DFT results

At the GGA-PBEsol level, a Hf atom occupying a Ta lattice site (site 2 of 3) in Ti3Ta3V2C4 (space group No. 156) (site fraction 1/12) shows a density of states within about 0.4 eV of the Fermi level of 0.707 states/eV per atom, a spin polarisation near the Fermi level of 11.35 % and a largest spin moment on one atom of 1.283 μB.

At the r²SCAN-L level, Pb3CGe2 (space group P-4m2) shows a density of states within about 0.4 eV of the Fermi level of 0.263 states/eV per atom.

According to HSEsol, a Hf atom occupying a Ta lattice site (site 3 of 3) in Ta5Mo (space group No. 12) (site fraction 1/20) has a density of states within about 0.4 eV of the Fermi level of 0.811 states/eV per atom.

According to GGA-PBEsol, a Zr atom occupying an Y lattice site (next to 3 S, 1 Se and 2 Si) in Y4SiSeS2 (space group No. 10) (site fraction 1/16) has a density of states within about 0.4 eV of the Fermi level of 0.346 states/eV per atom.

At the SCAN+rVV10 level, SnPtGe (space group F-43m) shows a density of states within about 0.4 eV of the Fermi level of 0.385 states/eV per atom.

According to TM, a neutral Si vacancy defect in β-thorium disilicide (24 atoms per supercell) has a density of states within about 0.4 eV of the Fermi level of 0.578 states/eV per atom.

According to OFR2, Nb3Mn5Co3Zn (space group No. 156) (under uniaxial strain of -0.75% in the [0001] direction) has a density of states within about 0.4 eV of the Fermi level of 1.072 states/eV per atom, a spin polarisation near the Fermi level of -5.88 % and a largest spin moment on one atom of 1.363 μB.

According to HSE06, Sr3Pd7Si2 (space group No. 12) has a density of states within about 0.4 eV of the Fermi level of 0.315 states/eV per atom.

According to GGA-PBEsol, TaTi6Nb5Al12 (space group No. 107) has a density of states within about 0.4 eV of the Fermi level of 0.696 states/eV per atom and an energy of mixing from TiNbAl2 and TaTiAl2 in the P4/mmm structure of 0.581 meV/atom.

According to r²SCAN+rVV10, an Al atom occupying a Ni lattice site in TaNi4Cu (space group No. 216) (site fraction 1/16) has a density of states within about 0.4 eV of the Fermi level of 0.671 states/eV per atom.

According to LDA, an I atom occupying a Te lattice site in ordered ScTe0.5Se0.5 (space group No. 194) (site fraction 1/8) has a density of states within about 0.4 eV of the Fermi level of 0.515 states/eV per atom.

At the MS1 level, CrPt9Au2 (space group P4/mmm) (on the lattice of CrPt9Cu2) shows a density of states within about 0.4 eV of the Fermi level of 0.932 states/eV per atom, a spin polarisation near the Fermi level of 10.63 % and a largest spin moment on one atom of 2.487 μB.

According to HSE06, Ca2LiCdGa6 (space group No. 115) (superlattice period 1 + 1) has a density of states within about 0.4 eV of the Fermi level of 0.255 states/eV per atom.

According to HSE12, Mn substituting for Rh in Zr3Rh2PdAl3 (space group P31m) (1 in 6) has a density of states within about 0.4 eV of the Fermi level of 0.344 states/eV per atom.

According to rVV10, C10H8Cl2AgI2N2 (space group P-1) (-1.2% biaxial strain in the (001) plane) has a density of states within about 0.4 eV of the Fermi level of 0.115 states/eV per atom, an energy relative to the unstrained cell of 0.382 meV/atom and a mean in-plane stress, positive in tension of -0.393 GPa.

According to HSE06, Pt5Ni3Ge7Si (space group No. 6) has a density of states within about 0.4 eV of the Fermi level of 0.223 states/eV per atom.

At the rev-vdW-DF2 level, Na2K (space group P63/mmc) shows a density of states within about 0.4 eV of the Fermi level of 0.559 states/eV per atom.

At the r²SCAN+rVV10 level, Co substituting for Mn in Cu2InMnSe4 (space group I-42m) (1 in 4) shows a density of states within about 0.4 eV of the Fermi level of 0.416 states/eV per atom, a spin polarisation near the Fermi level of 51.52 %, a net spin moment of the cell of 14.04 μB and a largest spin moment on one atom of 4.232 μB.

At the HSE06 level, Nb4C3N (space group No. 42) shows a density of states within about 0.4 eV of the Fermi level of 0.506 states/eV per atom, a highest zone-centre vibration of the computed cell of 604.3 cm⁻¹ and an energy of mixing from NbN and NbC in the P-6m2 structure of -14.82 meV/atom.

At the HSE06 level, Hf3Co4Ge4 (space group No. 71) shows a density of states within about 0.4 eV of the Fermi level of 0.357 states/eV per atom.

According to optB88-vdW, a neutral Se vacancy defect (site 8 of 9) in Hf4TaSSe9 (space group No. 1) (30 atoms per supercell) has a density of states within about 0.4 eV of the Fermi level of 0.199 states/eV per atom.

At the MGGAC level, Pt7Cu5 (space group No. 25) shows a density of states within about 0.4 eV of the Fermi level of 0.651 states/eV per atom.

According to optB88-vdW, neutral Ti on the Rh site (site 2 of 3) in ScTi4Rh5 (space group No. 123) (40 atoms per supercell) has a density of states within about 0.4 eV of the Fermi level of 1.014 states/eV per atom.

At the HSEsol level, Sc2CuGa2 (space group No. 127) shows a density of states within about 0.4 eV of the Fermi level of 0.495 states/eV per atom.